DFT results

Task: estimate the TASK result for CdB2O4 (space group #87).
Answer: electron band mass 0.68 mₑ

Task: estimate the TASK result for Al4PAsSb2 (space group #38) (remark: doubtful).
Answer: electron band mass 0.27 mₑ

Task: estimate the DFT (r2SCAN) result for DyErO2Te (space group #11).
Answer: electron band mass 0.63 mₑ

Task: estimate the AM05 result for KAuCdSe2 (space group P2/c).
Answer: electron band mass 0.37 mₑ

Experiment gives Ga2Te3 (α, cubic, F-43m) an electron mass of 0.39 m_e.
Task: estimate the r²SCAN+rVV10 result for gallium telluride (Ga2Te3) (space group #9).
Answer: electron band mass 0.30 mₑ

Task: estimate the DFT (r2SCAN) result for AgGaS2 (space group Pna21).
Answer: electron band mass 0.19 mₑ

Task: estimate the DFT (r2SCAN) result for Te3SeO12 (space group P2).
Answer: electron band mass 0.44 mₑ

Q: What does r²SCAN+U+rVV10 give for Fe3(O2)4(PO4)2 (space group #2)?
A: The electron band mass is 14.00 mₑ.